r2SCAN meta-GGA predicts that hexagonal BaAlBO$_{3}$F$_{2}$ (P$\bar{6}$2c, hexagonal) (remark: signs depend on the cell's orientation) has a second-harmonic coefficient (d11) of 1.00 pm/V.
HSE06+D3 predicts that Sb4Se3 (Pnma) has an energy of formation of -0.08 eV/atom.
r2SCAN meta-GGA gives orthorhombic Mg$_{4}$Te$_{3}$Se (Pmn2$_{1}$, orthorhombic) a volume of 31.8 Å³/atom.
r2SCAN+rVV10 predicts that orthorhombic AgTaO$_{7}$Se$_{2}$ (Cmcm, orthorhombic) (remark: without LO-TO splitting) has a top optical phonon of 947 cm-1.